Simulation summary

MgSi (P2₁/m)
functional: r²SCAN
hull distance: 120 meV/atom
cohesive energy: 3.22 eV atom⁻¹
DOS at the Fermi level: 0.21 per eV per atom
bare Sommerfeld coefficient: 0.98 mJ/(mol K²)
crystal density: 2.30 g cm⁻³